First-principles data

MnScSb2O6 (space group P-1, No. 2) by r2SCAN+rVV10 => theoretical density 4.74 g/cm^3, energy relative to the most stable decomposition products 70 meV per atom, atomisation energy per atom 5.22 eV/atom
orthorhombic CrVO4 (space group Cmcm, No. 63) by r2SCAN+U => shear elastic modulus 63 GPa, modulus of elasticity 159 GPa
USiB (space group P6_3/mmc, No. 194) by r²SCAN => highest magnetic moment on any atom 2.08 Bohr magnetons, spontaneous magnetization 0.00 T, modulus of the electron spin polarization P(EF) 0.0 %, energy gain of the FM state over the most stable alternative spin configuration -18 meV per magnetic atom
BiSbSeTe2, neutral selenium antisite on the antimony site (Se_{Sb}) in a sheet, supercell size: 20 atoms by HSE06 (remark: doubtful: a missing or small moment may come from starting with too little spin, or none) => calculated largest eigenvalue gap in the neighborhood of the Fermi level 0.382 eV, calculated energy gap between occupied and unoccupied states 0.000 eV, net μ_spin per cell 0.000 Bohr magnetons, maximum atom-resolved spin moment 0.000 Bohr magnetons
NpCo2Ge2 (space group I4/mmm, No. 139) by r²SCAN => theoretical density 10.22 g/cm^3, atomisation energy per atom 4.76 eV/atom, D(EF) 0.507 per eV per atom
Ga3Al5O12 (space group R3), gap: HSE06, wavelength: 589, thickness: 500 by r2SCAN with independent particles and HSE06's gap, at 589 nm => 589 nm refractive index 1.80, Δn at 589 nm 0.014
Tl9Sb2AsS9 (space group P3m1, No. 156) by MACE-MPA-0 (machine-learned potential) => formation enthalpy -0.34 eV/atom
K2LiVF6 (space group Fm-3m, No. 225) by r2SCAN+U => formation enthalpy -3.23 eV/atom